First-principles data

crystal, symmetry, system, theory, valence band maximum below the vacuum level [eV], observed
Ba2Sr2Bi2O, I4/mmm, "(210) surface, Ba2Sr2Bi2O-terminated, with Ba2Sr2Bi2O beneath, from the bulk band edges", r²SCAN+rVV10, 3.24, -
4H-SnS2, -, "(0001) surface, S-terminated, with Sn beneath, from the bulk band edges", HSE06 hybrid DFT, 7.30, "SnS2 (P-3m1): surface ionisation energy 6.44 eV (single crystal, 300 K, slight surface contamination, possible band bending, XPS)"
SrMgF4, Cmc21, (010) surface, r²SCAN+rVV10, 8.49, -
AgSnF5, C2/c, (100) surface, r2SCAN meta-GGA, 7.89, -
AsSeCl, C2/m, "sheet, 3 layers", HSE12, 6.54, -
Li2ReBr6, R-3, (0001) surface, r²SCAN+rVV10, 6.76, -
As5Te7I, Cm, "(10-1) surface, I-terminated, with Te beneath, from the bulk band edges", r²SCAN+rVV10, 4.84, -
Ga5As3Sb2, I-4m2, "(100) surface, 8.3 Å film", MS-PBEl, 4.62, -
Gd3CI3, P21/m, "(001) surface, terminated by 2 I, with Gd beneath, from the bulk band edges", r²SCAN+rVV10, 3.36, -
LaAsS3, Pna21, "(100) surface, terminated by S (out of AsS), with As (out of AsS), La, S, S, S, S, La, AsS, AsS and La beneath, from the bulk band edges", HSE06 hybrid DFT, 5.22, -
CaHOF, Pmn21, "(100) surface, 10.6 Å film", HSE06 hybrid DFT, 6.95, -
Ca2NH, R-3m, "(11-20) surface, 10.6 Å film", HSE06 hybrid DFT, 3.30, -